Simulation summary

compound, space group, system, functional, result
Cu2 H6 Mg1 Sr1, C2/c, -, r²SCAN shifted to the HSE06 gap, "computed absorption onset energy minus bandgap 0.08 eV; direct absorption edge (α = 10 μm⁻¹) 3.30 eV; α_dir(589 nm) 0.00 per μm; ideal solar cell efficiency η (thickness L = 0.5 μm, direct absorption) 11.9 %"
Hf1 Zn1(310) slab, Pm-3m, -, DFT-r2SCAN, E_vac − E_F 3.96 eV
Cr2 Gd1 Li1 O8, I-4m2, -, DFT-r2SCAN, θ_CW -0.063 K
CaRuO4, Pbcn, at 300 K, DFT-r2SCAN, median mean free path of heat carriers 7.7 nm; v_median of heat-carrying phonons 2.2 km/s; median phonon lifetime (heat-carrying modes) 3.6 ps
Cu1 Ga1 S4 Zn2, I-42m, Al replacing Zn (AlZn), DFT-HSE06, (+/0) thermodynamic transition level above the valence band edge 2.60 eV; (+/0) thermodynamic transition level below the conduction band edge 0.03 eV
Ba2InSbO6, Fm-3m, (210) surface, DFT-r2SCAN, surface energy 1.33 J/m²
Fe8 Mn1 Ta3, R3m, -, DFT-r2SCAN, principal EFG component V_zz at the Mn site 0.22 ×10²¹ V/m²; electric field gradient asymmetry η at the manganese nucleus 0.00; magnitude of e²qQ/h at the Mn site 1.74 MHz; highest zero-field quadrupole resonance frequency of the Mn nuclei 0.522 MHz
cubic Laves phase CaPt₂(211) slab, -, -, r²SCAN+rVV10, surface energy 1.72 J/m²
Ag9 Ge2 N1 O11, P1, -, DFT-r2SCAN, hole effective mass at 13° from [111] 3.8 mₑ; hole effective mass at 17° from [1−1−1] 5.8 mₑ; hole effective mass at 21° from [01−1] 20 mₑ
BaPdSb, I41md, -, r²SCAN+rVV10, "optical dielectric constant (real part, 633 nm) -0.75; ε″(633 nm) 9.0"
Ge4 Hf1 Mn3 Nb1, Fmm2, -, DFT-PBEsol, N(E) within ~0.2 eV of E_F 0.576 states/eV per atom; spin polarization near the Fermi level 1.75 %; max. atomic spin moment m_s 1.852 μ_B
Co1 Pd4 Zn5, P4/mmm, -, DFT-r2SCAN, unscreened plasma frequency 5.13 eV; r.m.s. Fermi speed 6.59 ×10⁵ m/s; product of electrical resistivity ρ and carrier mean free path λ 13.6 ×10⁻¹⁶ Ω m²; minimum unscreened plasma frequency 4.32 eV; largest principal value of ω_p 5.50 eV; figure of merit ρλ along the optimal transport axis 11.5 ×10⁻¹⁶ Ω m²